Calculated properties

HSE06 run on monoclinic Ni2ScTe3 [P21/m, monoclinic] finished: largest unsigned sphere-projected magnetic moment among nickel sites = 1.03 μB
phonons at Γ and the response to a field (r²SCAN) run on thortveitite-type In2Ge2O7 [C2/m] finished: effective polar-mode energy Epo = 25 meV